DFT results

When valence-band holes in KAsF6 (space group R-3, #148) is calculated with HSE06 with spin–orbit coupling (remark: The holes are so heavy that they may hop rather than move in bands, which the calculation assumes), the maximum S²σ/τ at 300 K is 8.1 ×10¹⁰ W/(m K² s), the maximum S²σ/τ at 600 K is 9.9 ×10¹⁰ W/(m K² s) and the maximum S²σ/τ at 900 K is 9.7 ×10¹⁰ W/(m K² s). We ran r²SCAN on Ag6Zn12Al (space group R-3, #148) and found that its resistivity–mean free path product along the worst axis is 22.0 ×10⁻¹⁶ Ω m². We ran r²SCAN on CoGeON (space group P4/mmm, #123) and found that its 2p orbital population per O atom (occupied states) is 5.1, its EF-referenced center of mass of the occupied O 2p partial DOS is -5.98 eV, its 2p orbital population per N atom (occupied states) is 4.2 and its EF-referenced center of mass of the occupied N 2p partial DOS is -5.39 eV. When Li2MgCdSb2 (space group P-4m2) is calculated with GGA-PBEsol, the effective mass of electrons is 0.11 m0.